Simulation summary

tetragonal Li2HfAl9 (P4/mmm, #123) was studied in r²SCAN, where its ΔE_hull equals 4 meV per atom, its energy of cohesion equals 3.69 eV atom⁻¹, its density of states at the Fermi energy equals 0.29 per eV per atom, its unenhanced Sommerfeld coefficient γ equals 8.3 mJ/(mol K²), its mass per unit volume equals 3.71 g/cm3 and its formation energy E_f calculated with spin–orbit coupling (SOC) equals -0.206 eV atom⁻¹.
monoclinic C4H4Li2O6 (Cc, #9) was studied in r²SCAN+rVV10, where its lattice vibrational entropy at 50 K equals 14 J/(mol K), its lattice vibrational entropy at 100 K equals 46 J/(mol K), its lattice vibrational entropy at 200 K equals 115 J/(mol K), its lattice vibrational entropy at 298 K equals 178 J/(mol K), its lattice vibrational entropy at 600 K equals 339 J/(mol K) and its lattice vibrational entropy at 1000 K equals 498 J/(mol K).